Computed values

We ran PET-OMAD-S+D3(BJ) (machine-learned potential) on ZrS2Br2 [P-1] and found that its volume of the conventional unit cell is 237.1 Å³ and its number of atoms in the cell is 10.
When calcium aluminum antimonide (Ca3AlSb3) [Pnma] is calculated with r2SCAN, the cell volume V (Z = 4) is 830.8 Å³.
When Ba4Al4Ge3Si [Pmm2] is calculated with r²SCAN+rVV10, the volume of the unit cell (12 atoms) is 331.4 Å³ and the volume per atom is 27.62 Å³.
We ran sX-LDA on intermetallic Au3In [Pm-3m] and found that its unit-cell volume is 72.91 Å³ and its number of atoms in the cell is 4.
When intermetallic CoNiCuSn2 [P3m1] is calculated with HSE06, the cell volume V (5 atoms) is 77.47 Å³.
We ran PBEsol on molybdenum aluminum silicide (MoAlSi) [P3212] and found that its unit cell volume is 126.7 Å³, its number of formula units Z is 3 and its volume per atom is 14.07 Å³.
We ran r2SCAN on CsLiZnSe2 [I-4m2] and found that its unit cell volume is 259.9 Å³, its number of formula units Z is 2 and its volume per atom is 25.99 Å³.
We ran r2SCAN on intermetallic Ca5Hg3 [I4/mcm] and found that its unit cell volume (Z = 4) is 981.8 Å³ and its volume per atom is 30.68 Å³.
We ran HSE06 on intermetallic YNb2Ru3 [P4/mmm] and found that its cell volume V is 102.8 Å³ and its number of atoms in the cell is 6.
When Cu3AsP2Cl2 [Fmm2] is calculated with PET-OMAD-S (machine-learned potential), the unit cell volume (32 atoms) is 606.7 Å³.
When B4PN3 [Pm-3m] is calculated with PBE, the unit cell volume (Z = 1) is 55.95 Å³.
When calcium gadolinium niobium nitride (Ca3Gd2Nb5N10) [R-3m] is calculated with r2SCAN, the unit cell volume (hexagonal axes) is 736.8 Å³ and the number of formula units Z is 3.
When zirconium iodide (ZrI3) [Pmmn] is calculated with r²SCAN+rVV10, the unit-cell volume (16 atoms) is 613.9 Å³.
We ran PBE on cerium cobalt silicide (CeCoSi) [P4/nmm] and found that its volume of the conventional unit cell is 109.6 Å³ and its number of formula units Z is 2.
We ran r2SCAN on yttrium cobalt titanium nitride (Y2CoTi2N5) [Cm] and found that its unit-cell volume (40 atoms) is 448.8 Å³ and its volume per atom is 11.22 Å³.
We ran LDA on tin sulfide (SnS2) [Fd-3m] and found that its unit-cell volume is 1071 Å³ and its number of atoms in the cell is 48.